Formula; Symmetry; System; Functional; Remark; Result
Zr3LaF15; R3m; electrons; r2SCAN+SOC; The electrons are so heavy that they may hop rather than move in bands, which the calculation assumes; "Seebeck coefficient at 300 K (doping 1e+18 per cm³) -790 μV/K; Seebeck coefficient at 300 K (doping 1e+19 per cm³) -592 μV/K; Seebeck coefficient at 300 K (doping 1e+20 per cm³) -393 μV/K; Seebeck coefficient at 300 K (doping 1e+21 per cm³) -194 μV/K"
BiN2F5; Immm; -; r2SCAN+D3(BJ); -; lowest optical phonon at the zone centre (negative if imaginary) 45.44 cm⁻¹